crystal & space group & case & method & remark & result \\
\hline
CaZnSn & P6$_{3}$/mmc & - & r²SCAN & metallic, and in good metals electrons carry most of the heat & ratio of bulk to shear moduli (K/G) 1.28; v$_{l}$ 4.38 km s⁻¹; S-wave velocity V$_{S}$ 2.71 km s⁻¹; mean acoustic wave velocity 2.99 km s⁻¹; Debye temperature θ$_{D}$ 304 K; glass limit of κ$_{lat}$ 0.64 W/(m·K) \\
NaGaTe2 & I-42d & - & r²SCAN & - & high-frequency dielectric constant ε$_{∞}$ (r2SCAN) 6.05 \\
Mn$_{4}$CrF$_{10}$ & R$\bar{3}$m & - & HSE & - & largest unsigned sphere-projected magnetic moment among manganese sites 4.36 Bohr magnetons; largest unsigned sphere-projected magnetic moment among chromium sites 3.25 Bohr magnetons \\
B3 beryllium telluride & - & - & HSE06+D3 & - & volume 21 Å³/atom \\
ThFe$_{2}$Si$_{2}$ & I4/mmm & - & r2SCAN+rVV10 & - & volume 16 Å³/atom \\
MnNiSi & Pnma & - & r²SCAN & - & one-dimensional rms displacement of Mn atoms at 0 K 0.041 Å; one-dimensional rms displacement of Ni atoms at 0 K 0.039 Å; one-dimensional rms displacement of Si atoms at 0 K 0.045 Å \\
rock-salt magnesium oxide & - & migration of the fluorine interstitial, singly negative & HSE & this method missed its lab check & barrier to long-range migration in 3D 0.80 eV \\
Rb4HCl2F & P2/m & - & r2SCAN+rVV10 & - & calculated E$_{gap}$ 4.3 eV \\
K$_{2}$MnIn$_{2}$O$_{6}$ & C2/m & - & r2SCAN+U & - & electron effective mass 6.40 m_0 \\
Ba$_{2}$TiS$_{4}$ & Pnma & (0 0 1) surface plane, terminated by Ba over 2 S, from the bulk band edges & r2SCAN+rVV10 & - & surface electron affinity χ 2.5 eV \\
ZnGa$_{6}$Al & Amm2 & - & r²SCAN & - & imaginary part of the interband dielectric function at 3 eV 12; imaginary part of the interband dielectric function at 5 eV 1.8 \\
Ti$_{2}$FeIr$_{2}$CuAl$_{2}$ & P$\bar{4}$m2 & - & r²SCAN & - & electronic DOS at the Fermi energy 0.47 per eV per atom \\
AsP$_{3}$ & R3 & As$_\text{P}^{0}$ defect, 36-site supercell, μ_As at the As-rich limit & HSE & doubtful: it includes the strain energy of another functional's geometry & E$_{f}$ 0.1 eV \\
KCu$_{2}$Se$_{2}$ & I4/mmm & - & r²SCAN & - & occupation n_3p per K atom 6.0; E$_{F}$-referenced center of mass of the occupied K 3p partial DOS -14.37 eV; occupation n_3d per Cu atom 9.7; E$_{F}$-referenced center of mass of the occupied Cu 3d partial DOS -2.33 eV; occupation n_4p per Se atom 5.0; E$_{F}$-referenced center of mass of the occupied Se 4p partial DOS -3.21 eV \\
La$_{4}$Ti$_{9}$Si$_{4}$O$_{30}$ & C2/m & - & r2SCAN+U & metallic, and in good metals electrons carry most of the heat & ratio of bulk to shear moduli (K/G) 2.17; v$_{l}$ 7.22 km s⁻¹; S-wave velocity V$_{S}$ 3.86 km s⁻¹; mean acoustic wave velocity 4.31 km s⁻¹; Debye temperature θ$_{D}$ 563 K; glass limit of κ$_{lat}$ 1.6 W/(m·K) \\
Ta$_{3}$WMn$_{4}$ & Im$\bar{3}$m & double counting: fixed, bands: pbesol, kelvin: 600 & PBEsol+DMFT at 600 K with a fixed double counting, paramagnetic & - & DMFT bandgap E$_{g}$ in the PM phase 0.0 eV; m*/m$_{DFT}$ from DMFT 1.20; Sommerfeld parameter γ per f.u. in dynamical mean-field theory (DMFT) 9.2 mJ/(mol K²); largest long-lived local moment of the paramagnet along a single axis from dynamical mean-field theory 0.18 Bohr magnetons; largest single-axis instantaneous local moment from dynamical mean-field theory 1.78 Bohr magnetons \\
HfSnS$_{2}$Se$_{2}$ & P$\bar{3}$m1 & - & vdW-DF-cx & doubtful: the gap is so narrow that the bands may be inverted & harmonic average of the effective mass of holes over crystal directions 0.271 m_0 \\
Tl2LaNpSe4 & P2/m & - & r2SCAN+rVV10 & - & energy above the convex hull 1 meV atom⁻¹; E$_{coh}$ per atom 4.59 eV/atom; crystal density 7.40 g/cm3; spin-orbit-corrected formation energy per atom -1.442 eV/atom \\
BiHgO2Br & P21/m & - & r2SCAN+rVV10 & - & ΔH$_{f}$ -0.9 eV/atom \\
Sc$_{4}$RhCu$_{2}$Ga & R$\bar{3}$m & - & r²SCAN & - & bulk modulus 104 GPa \\
NiWTe & P3m1 & - & BEEF-vdW & - & ΔH$_{f}$ 0.6 eV/atom \\
KAlP & C2/m & - & r2SCAN shifted to the HSE06 gap & - & index of refraction at 589 nm for light polarized perpendicular to the ab-plane 2.79; n$_{b}$(589 nm) 3.00; index of refraction for a-polarized light (589 nm) 3.38 \\
LaMn$_{2}$GeSi & I4mm & (001) biaxial strain, ε = +0.5% & GGA-PBEsol & - & a-axis lattice constant 4.002 Å; cell length c 10.63 Å; crystal density 6.819 g/cm3; avg. NN distance r$_{NN}$ 2.521 Å; minimum first-shell distance around Ge 2.419 Å; distance from Ge to its farthest first-shell neighbor 2.419 Å \\
YAgTe2 & P212121 & - & vdW-DF2 & - & ΔH$_{f}$ -0.9 eV/atom \\
Cs$_{2}$Sc$_{2}$TeSe$_{3}$ & P3m1 & - & r2SCAN+rVV10 shifted to the HSE06 gap & - & refractive index at 589 nm (E ⊥ c) 2.96; refractive index along the c axis at 589 nm 2.60 \\
Fe21O23 & P1 & - & HSE & - & largest unsigned sphere-projected magnetic moment among iron sites 3.98 Bohr magnetons; largest unsigned sphere-projected magnetic moment among oxygen sites 0.19 Bohr magnetons \\
Pt$_{2}$ZnGa$_{3}$ & Pmc2$_{1}$ & - & r²SCAN & - & average Bader charge of Pt -1.17 e; average Bader charge of Zn 0.51 e; average Bader charge of Ga 0.61 e \\
beryllium arsenide (Be$_{3}$As$_{2}$) & Ia$\bar{3}$ & - & HSE & - & calculated smallest direct gap 1.26 eV \\
RbCd$_{4}$Bi$_{3}$ & P4/mmm & - & PBEsol+D3(BJ) & - & volume 30 Å³/atom \\
Ba$_{3}$CdRuO$_{6}$ & R$\bar{3}$c & - & r²SCAN & - & average Bader charge of Ba 1.54 e; average Bader charge of Cd 1.17 e; average Bader charge of Ru 1.74 e; average Bader charge of O -1.26 e \\
CaNi$_{2}$Al$_{10}$ & Cmcm & - & r²SCAN & - & ΔH$_{f}$ -0.3 eV/atom \\
La$_{4}$NiZn & F$\bar{4}$3m & - & r²SCAN & - & real part of the dielectric function at 633 nm -15; imaginary permittivity ε″ at 633 nm 22 \\